First-principles data

## Mn4Pd5Pt (space group C2/m)
r2SCAN results
formation energy: -0.53 eV per atom

## ScSi on CdTe(110)
r2SCAN with HSE06 band edges results
remark: this method failed a lab check: a barrier's change between two contacts on one III–V crystal; this method failed a lab check: a barrier's change between two nitrides or other such compounds on Si or Ge
electron barrier: 0.19 eV
hole barrier: 1.05 eV

## As4S5 (space group P21/m), (11-2) surface
r2SCAN+rVV10 results
surface energy: 0.18 J/m²

## orthorhombic Ta5CoRu5Pt (space group Imm2, #44), sheared by +2.25% between the [010] and [001] axes
r2SCAN results
mean distance to the nearest neighbour: 2.614 Å
shortest distance from Ru to its first shell of neighbours: 2.593 Å
longest distance from Ru to its first shell of neighbours: 3.125 Å

## tetragonal GdBi2O4Br (space group P4/mmm, #123)
r2SCAN results
field gradient Vzz (Br): 3.11 ×10²¹ V/m²
field gradient's asymmetry (Br): 0.00
quadrupole coupling size (Br): 23.2 MHz
highest NQR line (Br): 11.6 MHz

## tetragonal NaLiCdTiO4 (space group I-4, #82), (001)-plane biaxial strain: +1.5%
r2SCAN results
remark: without LO-TO splitting
highest zone-center phonon frequency: 733 cm⁻¹

## CaGa4 (space group I4/mmm), La substituting for Ca, 1 in 9
LDA results
remark: doubtful: it includes the strain energy of another functional's geometry
substitution energy: -0.65 eV

## tetragonal Cu5NiCo2 (space group I4/mmm, #139)
LDA results
remark: doubtful: it includes the strain energy of another functional's geometry
energy of mixing from Ni3Co and Cu3Co in the Pm-3m structure: 17.21 meV/atom

## monoclinic MgGeO2(OH)2 (space group P21, #4)
HSE06+D3 results
volume: 7.7 Å³ per atom

## orthorhombic Cu3MnSe2S2 (space group Cmm2, #35)
r2SCAN results
bulk over shear modulus: 1.87
longitudinal sound speed: 3.85 km/s
transverse sound speed: 2.15 km/s
mean sound speed: 2.40 km/s
Debye temperature: 259 K
minimum lattice thermal conductivity: 0.60 W/(m K)

## Y5B (space group P63/mmc)
r2SCAN results
remark: the magnetic order is undecided
largest atomic moment: 0.48 μB
magnetisation: 0.06 T
size of the spin polarisation at Fermi level: 9 %
lead of parallel spins over the best other order: -24 meV per magnetic atom

## MoP(10-11)/tetragonal BaTiO3(100)
r2SCAN+rVV10 results
remark: this method failed a lab check: work of separation
work of separation: 1.86 J/m²

## rhombohedral Tl3SrGa3I8 (space group R-3m, #166)
r2SCAN+rVV10 results
formation energy: -0.77 eV per atom

## rhombohedral ordered RbI0.125Br0.5Cl0.375 (space group R-3m, #166)
r2SCAN with spin–orbit coupling results
valence spin splitting: 0.00 meV
valence spin splitting coefficient α: 0.00 eV Å
conduction spin splitting: 0.00 meV
conduction spin splitting coefficient α: 0.00 eV Å

## tetragonal ordered Mg0.5Zn0.5SnAs2 (space group I-4, #82)
r2SCAN+rVV10 results
elastic constant (C11): 83.4 GPa
elastic constant (C12): 47.0 GPa
elastic constant (C13): 47.1 GPa
elastic constant (C33): 86.5 GPa
elastic constant (C44): 39.3 GPa
elastic constant (C66): 38.7 GPa

## monoclinic ordered Mg0.5Zn0.5Zr (space group Cm, #8)
r2SCAN results
mean Bader charge (Mg): 1.39 e
mean Bader charge (Zr): 0.00 e
mean Bader charge (Zn): -1.39 e

## rhombohedral ordered Cs0.5K0.5InF3 (space group R3, #146)
LDA results
hole mass (harmonic mean over directions): 1.671 m_e

## rhombohedral K4ZnSb2 (10-10) (space group R-3m, #166), 6.9 Å thick
HSE06 results
calculated band gap: 0.00 eV

## CaNi4P2 (space group R-3m)
r2SCAN results
field gradient Vzz (Ca): -1.23 ×10²¹ V/m²
field gradient's asymmetry (Ca): 0.00
quadrupole coupling size (Ca): 1.21 MHz
highest NQR line (Ca): 0.259 MHz
field gradient Vzz (P): -0.79 ×10²¹ V/m²
field gradient's asymmetry (P): 0.00

## CsHS2O7 (space group P-1)
r2SCAN results
electrons per atom (filled shells, Cs 5p): 6.0
band centre from the valence band top (filled shells, Cs 5p): -5.08 eV
electrons per atom (filled shells, H 1s): 0.4
band centre from the valence band top (filled shells, H 1s): -8.71 eV
electrons per atom (filled shells, S 3p): 1.4
band centre from the valence band top (filled shells, S 3p): -6.36 eV

## rhombohedral Sr6CdZr(BO3)6 (space group R-3, #148)
r2SCAN results
highest polar longitudinal frequency: 1373 cm-1

## CsSrBiBr6 (space group P312)
LDA results
remark: doubtful: it relaxed to a cell whose proportions differ from the given one's by over 8%
formation energy: -1.73 eV per atom

## monoclinic Tl2AcPuS4 (space group P2/m, #10)
r2SCAN+rVV10 results
field gradient Vzz (Ac): 17.1 ×10²¹ V/m²
field gradient's asymmetry (Ac): 0.48

## AuGeNbO5 (space group Pca21)
r2SCAN results
calculated band gap: 0.53 eV

## TbIG (Tb3Fe5O12)
HSE06+D3 results
remark: 4f levels left out
calculated band gap: 3.14 eV

## rhombohedral In6IrO12 (space group R-3, #148)
r2SCAN results
sizes of spin moments (with spin-orbit coupling, Ir): 1.06 μB

## monoclinic K2MgPd2O6 (space group C2/m, #12)
r2SCAN results
energy above hull: 0.0 meV/atom
cohesive energy: 4.00 eV/atom
density: 4.61 g/cm³

## tetragonal ordered MgTe0.8S0.2 (space group I-4m2, #119)
an optimally tuned hybrid (PBE-based) results
tuned share of exact exchange at short range: 45.0 %
spread of the Wannier function that it's tuned on: 2.76 Å²

## tetragonal CoBe2 (space group I4/mmm, #139)
r2SCAN results
root-mean-square Fermi velocity: 5.83 10⁵ m/s

## orthorhombic MgNiIr (space group Imma, #74)
r2SCAN results
density: 10.54 g/cm³
energy above competing phases: 15 meV/atom
cohesive energy: 4.77 eV/atom
states at Fermi level: 0.68 per eV per atom

## AgNiTe (space group F-43m)
r2SCAN results
wavelength (dip in reflectance): 650 nm
reflectance (dip in reflectance): 25 %

## orthorhombic MnAu2 (space group Pnma, #62)
r2SCAN results
mean Bader basin volume (Mn): 11.3 Å³
mean Bader basin volume (Au): 19.6 Å³